First-principles data

Al2Te3 (aluminium telluride) (Cc)
functional: r2SCAN+rVV10
elastic constant (C46): -6.9 GPa

YMg5Ag2 (Immm)
functional: r2SCAN
elastic constant (C11): 51.2 GPa
elastic constant (C12): 47.1 GPa
elastic constant (C13): 45.1 GPa
elastic constant (C22): 83.9 GPa
elastic constant (C23): 36.4 GPa
elastic constant (C33): 90.6 GPa

SrCaRh2Zn (Imm2)
functional: r2SCAN
elastic constant (C11): 118 GPa
elastic constant (C12): 86.7 GPa
elastic constant (C13): 37.0 GPa
elastic constant (C22): 126 GPa
elastic constant (C23): 43.0 GPa
elastic constant (C33): 108 GPa

Ag3B5O9 (P212121)
functional: r2SCAN
elastic constant (C11): 183 GPa
elastic constant (C12): 64.6 GPa
elastic constant (C13): 48.6 GPa
elastic constant (C22): 141 GPa
elastic constant (C23): 25.2 GPa
elastic constant (C33): 144 GPa

BaCuP2O7 (P-1)
functional: r2SCAN
elastic constant (C45): 4.2 GPa
elastic constant (C46): 0.2 GPa
elastic constant (C56): -4.8 GPa

Mg4RhIrSn2 (P-6m2)
functional: r2SCAN
elastic constant (C11): 193 GPa
elastic constant (C12): 109 GPa
elastic constant (C13): 42.4 GPa
elastic constant (C33): 134 GPa
elastic constant (C44): 42.8 GPa

La2RhIrIn4 (Amm2)
functional: r2SCAN
elastic constant (C11): 99.2 GPa
elastic constant (C12): 88.1 GPa
elastic constant (C13): 64.6 GPa
elastic constant (C22): 130 GPa
elastic constant (C23): 57.5 GPa
elastic constant (C33): 130 GPa

ordered CaMg0.5Zn4.5 (R-3m)
functional: r2SCAN
elastic constant (C11): 99.9 GPa
elastic constant (C12): 50.1 GPa
elastic constant (C13): 35.4 GPa
elastic constant (C33): 134 GPa
elastic constant (C44): 15.9 GPa
elastic constant (C14): 0.4 GPa

AgNb2F12 (P-1)
functional: r2SCAN+rVV10
elastic constant (C11): 31.0 GPa
elastic constant (C12): 8.9 GPa
elastic constant (C13): 14.3 GPa
elastic constant (C22): 45.4 GPa
elastic constant (C23): 15.7 GPa
elastic constant (C33): 35.1 GPa

C34H26Co2N8O10 (P-1)
functional: r2SCAN+rVV10
elastic constant (C45): -2.6 GPa
elastic constant (C46): -7.1 GPa
elastic constant (C56): 3.5 GPa

ZnIn2GeO6 (R3)
functional: r2SCAN
elastic constant (C15): -2.6 GPa

CoRh2IrO8 (P2/m)
functional: r2SCAN+U
elastic constant (C11): 295 GPa
elastic constant (C12): 164 GPa
elastic constant (C13): 233 GPa
elastic constant (C22): 538 GPa
elastic constant (C23): 166 GPa
elastic constant (C33): 298 GPa

KUVO6 (P21/c)
functional: r2SCAN
elastic constant (C11): 35.4 GPa
elastic constant (C12): 28.0 GPa
elastic constant (C13): 21.2 GPa
elastic constant (C22): 105 GPa
elastic constant (C23): 44.8 GPa
elastic constant (C33): 103 GPa

Y8Ge3SbTe4 (R-3m)
functional: r2SCAN+rVV10
elastic constant (C11): 124 GPa
elastic constant (C12): 33.2 GPa
elastic constant (C13): 43.8 GPa
elastic constant (C33): 109 GPa
elastic constant (C44): 54.7 GPa
elastic constant (C14): -17.1 GPa

Y5SeS5 (C2/m)
functional: r2SCAN
elastic constant (C11): 145 GPa
elastic constant (C12): 25.4 GPa
elastic constant (C13): 49.9 GPa
elastic constant (C22): 203 GPa
elastic constant (C23): 27.0 GPa
elastic constant (C33): 152 GPa

Sc2PdPtGa4 (Amm2)
functional: r2SCAN
elastic constant (C11): 158 GPa
elastic constant (C12): 114 GPa
elastic constant (C13): 78.1 GPa
elastic constant (C22): 210 GPa
elastic constant (C23): 80.9 GPa
elastic constant (C33): 218 GPa

La2Mg5Ag5 (Pmmm)
functional: r2SCAN
elastic constant (C44): 25.2 GPa
elastic constant (C55): 31.5 GPa
elastic constant (C66): 27.5 GPa

Sr2CaO3 (Fddd)
functional: r2SCAN
elastic constant (C11): 185 GPa
elastic constant (C12): 52.0 GPa
elastic constant (C13): 61.3 GPa
elastic constant (C22): 195 GPa
elastic constant (C23): 53.2 GPa
elastic constant (C33): 182 GPa

CaLaAgTe3 (P21/m)
functional: r2SCAN+rVV10
elastic constant (C11): 54.1 GPa
elastic constant (C12): 27.7 GPa
elastic constant (C13): 30.0 GPa
elastic constant (C22): 90.3 GPa
elastic constant (C23): 28.6 GPa
elastic constant (C33): 69.6 GPa

β-hexaboron monoxide
functional: r2SCAN
elastic constant (C11): 615 GPa
elastic constant (C12): 75.5 GPa
elastic constant (C13): 89.6 GPa
elastic constant (C22): 467 GPa
elastic constant (C23): 66.6 GPa
elastic constant (C33): 593 GPa

ordered Mg0.8Cd0.2S (I-4m2)
functional: r2SCAN
elastic constant (C11): 94.1 GPa
elastic constant (C12): 33.5 GPa
elastic constant (C13): 52.6 GPa
elastic constant (C33): 73.4 GPa
elastic constant (C44): 30.4 GPa
elastic constant (C66): 11.4 GPa

FeGe2 (iron digermanide) (I4/mcm)
functional: r2SCAN
elastic constant (C11): 277 GPa
elastic constant (C12): 26.4 GPa
elastic constant (C13): 44.3 GPa
elastic constant (C33): 275 GPa
elastic constant (C44): 59.5 GPa
elastic constant (C66): 107 GPa
measured: C11 = 244.4 GPa (single crystal, 293 K), C12 = 67 GPa (single crystal, 293 K), C33 = 249.4 GPa (single crystal, 293 K), C44 = 57 GPa (single crystal, 293 K), C66 = 88.7 GPa (single crystal, 293 K)

Mg2Ni6B (Fm-3m)
functional: r2SCAN
elastic constant (C11): 235 GPa
elastic constant (C12): 132 GPa
elastic constant (C44): 75.5 GPa

Fe3Zn (Cmmm)
functional: r2SCAN
elastic constant (C11): 199 GPa
elastic constant (C12): 143 GPa
elastic constant (C13): 117 GPa
elastic constant (C22): 300 GPa
elastic constant (C23): 45.9 GPa
elastic constant (C33): 280 GPa

La3Ag4Si2 (C2/m)
functional: r2SCAN
elastic constant (C46): -5.2 GPa

La4PtAg3 (Pmm2)
functional: r2SCAN
remark: elastically unstable
elastic constant (C44): 16.1 GPa
elastic constant (C55): -2.1 GPa
elastic constant (C66): 18.8 GPa

Ca2Pt6SnB (R-3m)
functional: r2SCAN
elastic constant (C11): 207 GPa
elastic constant (C12): 77.7 GPa
elastic constant (C13): 109 GPa
elastic constant (C33): 206 GPa
elastic constant (C44): 48.4 GPa
elastic constant (C14): -16.2 GPa

Hf4Ir7Si6 (Im-3m)
functional: r2SCAN
elastic constant (C11): 368 GPa
elastic constant (C12): 169 GPa
elastic constant (C44): 130 GPa

ScWO4 (Cmmm)
functional: r2SCAN+U
elastic constant (C44): 76.3 GPa
elastic constant (C55): 141 GPa
elastic constant (C66): 43.0 GPa

SrO3 (Aea2)
functional: r2SCAN
elastic constant (C11): 74.2 GPa
elastic constant (C12): 73.0 GPa
elastic constant (C13): 43.9 GPa
elastic constant (C22): 111 GPa
elastic constant (C23): 57.6 GPa
elastic constant (C33): 89.6 GPa

Ti2Nb2VB6 (Cmmm)
functional: r2SCAN
elastic constant (C44): 219 GPa
elastic constant (C55): 246 GPa
elastic constant (C66): 218 GPa

(O2)RhF6 (P-1)
functional: r2SCAN+rVV10
elastic constant (C45): 0.3 GPa